Computed values

Formula  Symmetry  Functional  Remark  Result
Y2ScN3  Immm  r2SCAN  -  unit cell volume (Z = 2) 163.2 Å³; volume per atom 13.60 Å³
RuZrNbN₂  R3m  PET-OMat-S (machine-learned potential)  -  cell volume (hexagonal axes) 189.3 Å³; number of formula units Z 3
Ag5In4  P-1  r2SCAN  -  volume of the unit cell 180.5 Å³; number of formula units Z 1
trirutile zinc tantalate  -  r2SCAN  -  cell volume V (Z = 2) 206.5 Å³
gallium oxide hydroxide  R3m  r²SCAN+rVV10  -  unit-cell volume (hexagonal axes) 104.4 Å³; number of formula units Z 3; volume per atom 8.700 Å³
Lu₃Si₇  Cmmm  r²SCAN+SOC  -  cell volume V 348.8 Å³; number of formula units Z 2; volume per atom 17.44 Å³
Ga₂AlP₃  Imm2  r²SCAN+D3(BJ)  -  cell volume V 241.2 Å³; number of formula units Z 2
Zn2SeS  R3m  HSE06  doubtful: the cell may not be fully relaxed  unit cell volume (hexagonal axes) 217.0 Å³; number of formula units Z 3; volume per atom 18.08 Å³
HfPd2Al5  I4/mmm  r2SCAN  -  unit cell volume 249.1 Å³; number of formula units Z 2
CaCu₂Al  P6₃/mmc  r2SCAN  -  unit cell volume (8 atoms) 153.7 Å³; volume per atom 19.21 Å³
As₄S₃Se₃  Cm  PBE+D3(BJ)  -  volume of the unit cell 433.4 Å³; number of formula units Z 2
Tl₂SCl₆  Fm3̄m  LDA  -  cell volume 827.1 Å³; number of formula units Z 4
Al7PSb6  I-4m2  SevenNet-0 (machine-learned potential)  -  unit cell volume 800.7 Å³; number of formula units Z 2
trigonal elemental selenium  -  r2SCAN  -  unit cell volume (3 atoms) 87.44 Å³; volume per atom 29.15 Å³
Li5AlSi2  Pmmn  PBE  -  cell volume (16 atoms) 260.8 Å³
KSrBiBr₆  P312  PET-OMAD-S (machine-learned potential)  -  cell volume V (9 atoms) 345.7 Å³; volume per atom 38.41 Å³